{"formula": "Ir3OsNi2Hf2", "sg": "Cmmm, orthorhombic", "xc": "r²SCAN", "conventional cell volume [Å³]": 232.6, "number of atoms in the cell": 16}
{"formula": "B2C", "sg": "P4/mbm, tetragonal", "xc": "HSE06", "unit cell volume [Å³]": 120.8, "number of atoms in the cell": 12}
{"formula": "CaBiPuO6", "sg": "P-31c", "xc": "r2SCAN+U", "cell volume V [Å³]": 273.8, "number of atoms in the cell": 18}
{"formula": "petedunnite (CaZnSi2O6)", "sg": "C2/c", "xc": "GGA-PBEsol", "unit cell volume [Å³]": 443.3, "number of atoms in the cell": 40}
{"formula": "Ru2MoHf3", "sg": "P4/mmm, tetragonal", "xc": "TM", "unit cell volume [Å³]": 102.3, "number of atoms in the cell": 6}
{"formula": "CrB-type RhTh", "xc": "AM05", "volume of the conventional unit cell [Å³]": 178.7, "number of formula units Z": 4}
{"formula": "In6O", "sg": "R-3m", "xc": "GGA-PBEsol", "volume of the conventional unit cell (hexagonal axes) [Å³]": 1278, "number of atoms in the cell": 42}
{"formula": "Mo3MnAl2C2", "sg": "P3m1", "xc": "GGA-PBEsol", "volume of the conventional unit cell (8 atoms) [Å³]": 99.77, "volume per atom [Å³]": 12.47}
{"formula": "CsTa2S4", "sg": "Pmmn", "xc": "r²SCAN", "cell volume (28 atoms) [Å³]": 689.4, "volume per atom [Å³]": 24.62}
{"formula": "CuKSe", "sg": "P6_3/mmc, hexagonal", "xc": "HSE12", "unit-cell volume [Å³]": 147.7, "number of formula units Z": 2}
{"formula": "Sc2Ni2In", "sg": "P4/mbm", "xc": "r²SCAN", "unit cell volume [Å³]": 168.9, "number of formula units Z": 2, "volume per atom [Å³]": 16.89}
{"formula": "Co2PdB", "sg": "Pnma, orthorhombic", "xc": "GGA-PBEsol", "volume of the conventional unit cell [Å³]": 161.7, "number of formula units Z": 4, "volume per atom [Å³]": 10.10}
{"formula": "Rb4InGa5", "sg": "Imm2", "xc": "PET-OMat-S (machine-learned potential)", "cell volume [Å³]": 653.6, "number of formula units Z": 2, "volume per atom [Å³]": 32.68}
{"formula": "BiCu2LaO2Te2", "sg": "Cm, monoclinic", "xc": "GGA-PBEsol", "remark": "doubtful: it relaxed to a cell whose proportions differ from the given one's by over 8%", "volume of the conventional unit cell [Å³]": 928.5, "number of formula units Z": 6}
{"formula": "B6C", "sg": "R-3m, rhombohedral", "xc": "r²SCAN", "cell volume V (hexagonal axes, 42 atoms) [Å³]": 325.1}
{"formula": "PbSnCS", "sg": "R3m", "xc": "rev-vdW-DF2", "cell volume V (hexagonal axes, Z = 3) [Å³]": 291.6, "volume per atom [Å³]": 24.30}
{"formula": "LuRbSe2", "sg": "R-3m, rhombohedral", "xc": "r2SCAN+rVV10", "conventional cell volume (hexagonal axes, 12 atoms) [Å³]": 346.3}
{"formula": "BiNiZr2P", "sg": "P6_3/mmc, hexagonal", "xc": "GGA-PBEsol", "unit-cell volume [Å³]": 186.3, "number of atoms in the cell": 10, "volume per atom [Å³]": 18.63}
{"formula": "W2V3", "sg": "I4/mmm, tetragonal", "xc": "PET-OMat-S (machine-learned potential)", "conventional cell volume [Å³]": 144.5, "number of formula units Z": 2}
{"formula": "Zr6RuSn2", "sg": "P-62m", "xc": "r²SCAN", "cell volume V [Å³]": 196.8, "number of atoms in the cell": 9}
{"formula": "Co2FeS4", "sg": "Imma", "xc": "r²SCAN", "volume of the unit cell [Å³]": 444.4, "number of formula units Z": 4}
{"formula": "HgCu2Ni", "sg": "P4/mmm, tetragonal", "xc": "GGA-PBEsol", "unit-cell volume [Å³]": 52.79, "number of formula units Z": 1}
{"formula": "Al5Nb", "sg": "Amm2, orthorhombic", "xc": "PET-OMAD-S (machine-learned potential)", "unit cell volume [Å³]": 194.3, "number of atoms in the cell": 12, "volume per atom [Å³]": 16.19}
{"formula": "Zn4MgS3Se2", "sg": "R3m, rhombohedral", "xc": "r²SCAN", "unit-cell volume (hexagonal axes) [Å³]": 643.3, "number of formula units Z": 3}